| Crystal | Space group | Functional | Result |
|---|---|---|---|
| Ag1 In1 Te4 Zr1 | C2 | r2SCAN+rVV10 | unit cell volume 905.0 Å³; number of formula units Z 4 |
| ZrCuAg | P4/nmm | EAM (force field) | cell volume V 103.7 Å³; number of formula units Z 2 |
| YSi2N3 | Pnma | r²SCAN | cell volume V (48 atoms) 644.2 Å³ |
| Ti2 W1 | I4/mmm | MACE-MPA-0 (machine-learned potential) | cell volume V (6 atoms) 100.8 Å³ |
| Hf1 Nb1 Si2 | Immm | r²SCAN | unit-cell volume 132.5 Å³; number of atoms in the cell 8 |
| N1 Y2 | R-3m | r²SCAN | conventional cell volume (hexagonal axes, 9 atoms) 188.8 Å³ |
| FeAl3O6 | R-3 | r2SCAN+U | unit cell volume (hexagonal axes, 60 atoms) 536.4 Å³; volume per atom 8.940 Å³ |
| Ca1 Cu2 Ga1 Si1 | I4mm | AM05 | cell volume V 165.5 Å³; number of atoms in the cell 10 |
| Cr1 N5 V4 | I4/m | SevenNet-l3i5 (machine-learned potential) | unit cell volume (Z = 2) 176.3 Å³ |
| Cd1 Sn1 Te2 | P3m1 | rVV10 | unit cell volume 278.6 Å³; number of atoms in the cell 8 |
| Ba1 Cu1 Dy2 O5 | Pnma | PBEsol | unit cell volume (Z = 4) 481.0 Å³ |
| Br2 Cd1 Cl2 Li2 | Cmmm | HSE06 | unit cell volume (14 atoms) 322.5 Å³ |
| Cd1 Cs1 Cu1 Se2 | Cmme | PBEsol | cell volume V 569.7 Å³; number of atoms in the cell 20; volume per atom 28.49 Å³ |
| L12 Pd₃Au | Pm-3m | r²SCAN | unit cell volume 62.28 Å³; number of atoms in the cell 4 |
| O6 Sn1 Sr2 Ti1 | P4/mmm | rigid-ion Morse (force field) | volume of the conventional unit cell (10 atoms) 127.8 Å³ |
| C1 Ge1 Nb1 Si1 | R3m | PW91 | volume of the unit cell (hexagonal axes) 205.1 Å³; number of formula units Z 3 |
| ZnHg2Se3 | P1 | PET-OMat-S+D3(BJ) (machine-learned potential) | cell volume 288.9 Å³; number of formula units Z 2; volume per atom 24.07 Å³ |
| O9 Ru1 Sr3 Zr2 | P4/mmm | MACE-MPA-0 (machine-learned potential) | unit cell volume (Z = 1) 212.2 Å³ |
| Nb6 S16 Sn1 W1 | Pm | rev-vdW-DF2 | unit cell volume 471.9 Å³; number of formula units Z 1; volume per atom 19.66 Å³ |
| Mn2 Sc1 | Cmcm | r²SCAN | unit cell volume (Z = 8) 401.5 Å³ |
| ScAu2Al | Fm-3m | PBEsol | unit cell volume (Z = 4) 275.7 Å³ |
| Al1 Ga1 In2 N4 | Cm | PBE | unit cell volume 215.8 Å³; number of formula units Z 2; volume per atom 13.48 Å³ |
| Al4 F3 N3 | C2 | SevenNet-0 (machine-learned potential) | cell volume 195.4 Å³; number of atoms in the cell 20 |
| NiAs-type SnCu | P6₃/mmc | PBEsol | unit cell volume (Z = 2) 73.42 Å³ |